Crystal, Space group, Method, Average net Bader charge per Mg atom [e], Average net Bader charge per Zr atom [e]
tetragonal Mg4Zr, "I4/mmm, #139", r2SCAN, 0.37, -1.50